First-principles data

- tetragonal Sn3AsSe2 (space group I4/mmm, No. 139): r2SCAN+rVV10 avg. Bader vol. (Sn) 22.9 Å3, avg. Bader vol. (As) 27.2 Å3, avg. Bader vol. (Se) 28.9 Å3
- tetragonal Pt2RhIn (space group I4/mmm, No. 139): DFT-r2SCAN avg. Bader vol. (Pt) 17.8 Å3, avg. Bader vol. (Rh) 15.2 Å3, avg. Bader vol. (In) 13.2 Å3
- rhombohedral AlTeS2 (space group R-3m, No. 166): DFT-r2SCAN avg. Bader vol. (Al) 4.7 Å3, avg. Bader vol. (Te) 30.4 Å3, avg. Bader vol. (S) 25.6 Å3
- hexagonal Ca3CoIn3Sn2 (space group P-62m, No. 189): DFT-r2SCAN avg. Bader vol. (Ca) 14.6 Å3, avg. Bader vol. (Co) 19.2 Å3, avg. Bader vol. (In) 27.7 Å3, avg. Bader vol. (Sn) 38.3 Å3
- Zr4TcZn3 (space group P4/mmm): DFT-r2SCAN avg. Bader vol. (Zr) 15.9 Å3, avg. Bader vol. (Tc) 22.8 Å3, avg. Bader vol. (Zn) 19.9 Å3
- rhombohedral Ba2In17 (space group R-3m, No. 166): DFT-r2SCAN avg. Bader vol. (Ba) 30.8 Å3, avg. Bader vol. (In) 28.3 Å3
- orthorhombic Y5ZrRu6 (space group Immm, No. 71): DFT-r2SCAN avg. Bader vol. (Y) 14.2 Å3, avg. Bader vol. (Zr) 13.9 Å3, avg. Bader vol. (Ru) 24.1 Å3
- CdS (space group R3m): r2SCAN+rVV10 avg. Bader vol. (Cd) 20.5 Å3, avg. Bader vol. (S) 29.6 Å3
- Ag9InAl2 (space group P4/mmm): DFT-r2SCAN avg. Bader vol. (Ag) 18.2 Å3, avg. Bader vol. (In) 18.2 Å3, avg. Bader vol. (Al) 12.0 Å3
- Ca2SnBi6 (space group C2/m): r2SCAN+rVV10 avg. Bader vol. (Ca) 15.1 Å3, avg. Bader vol. (Sn) 31.5 Å3, avg. Bader vol. (Bi) 36.0 Å3